At the DFT-PBEsol level, ScPt2Cd (Fm-3m) shows a formation energy of -0.81 eV/atom.
According to r2SCAN+U+rVV10, FeC6O4Cl2·3H2O (C2/c) has a formation energy of -0.81 eV/atom.
Measurements on InSe (phase not stated) find a formation enthalpy of -28 kcal/mol, or -0.607 eV/atom (298 K). At the r2SCAN+rVV10 level, InSe (I4/mmm) shows a formation energy of -0.61 eV/atom.
According to DFT-PBEsol, Sr2CuZnO4 (P4/mmm) has a formation energy of -1.85 eV/atom.
According to DFT (r2SCAN), NaLi2LuF6 (R3) has a formation energy of -3.54 eV/atom.
According to vdW-DF-cx, As3Se2 (R-3m) has a formation energy of -0.04 eV/atom.
According to DFT (r2SCAN), Sr2LuPaO6 (P21/c) has a formation energy of -3.65 eV/atom.
At the DFT (r2SCAN) level, Hg6Se4TeS (C222) shows a formation energy of -0.22 eV/atom.
At the r2SCAN+rVV10 level, Hg2SnF6 (P-1) shows a formation energy of -2.15 eV/atom.
At the DFT (r2SCAN) level, NbFe2Au7 (P4/mmm) shows a formation energy of 0.13 eV/atom.
At the DFT (r2SCAN) level, Li7ZnP (P3m1) shows a formation energy of -0.35 eV/atom.
At the DFT (r2SCAN) level, Ag3PS4 (Pmn21) shows a formation energy of -0.28 eV/atom.
At the r2SCAN+rVV10 level, alumohydrocalcite (CaAl2(CO3)2(OH)4·4H2O) shows a formation energy of -1.73 eV/atom.
At the DFT (r2SCAN) level, HfNbN2 (P-6m2) (superlattice with a 3 + 3 repeat) shows a formation energy of -1.55 eV/atom.
According to BEEF-vdW, RhCu2Al (F-43m) has a formation energy of -0.38 eV/atom.
According to hybrid DFT (HSE06), MgGeIn2Ga2O8 (Cm) has a formation energy of -1.74 eV/atom.
According to rev-vdW-DF2, ordered W0.5Mo0.5Se1.5Te0.5 (P-3m1) has a formation energy of -0.47 eV/atom.
According to DFT (r2SCAN), Pd4Au7 (P-1) has a formation energy of -0.11 eV/atom.
According to DFT (r2SCAN), RaIrF6 (R-3m) has a formation energy of -2.70 eV/atom.
At the DFT (r2SCAN) level, Li2Ba6AgRe3N12 (P21/m) shows a formation energy of -0.90 eV/atom.
As measured, UN (Fm-3m) has a formation enthalpy of -294.6 kJ/mol, or -1.527 eV/atom (298 K). According to hybrid DFT (HSE06), UN (Fm-3m) has a formation energy of -1.67 eV/atom.
According to DFT (r2SCAN), V3Zn4 (P21/m) has a formation energy of -0.04 eV/atom.
At the DFT-PBEsol level, AgBSe2 (C2/m) shows a formation energy of -0.07 eV/atom.
At the DFT (LDA) level, ZrPd5 (Cmmm) shows a formation energy of -0.62 eV/atom.